CdSnGe2O6 [C2/c], (010) surface, 10.0 Å film by HSE06 → calculated bandgap 2.4 eV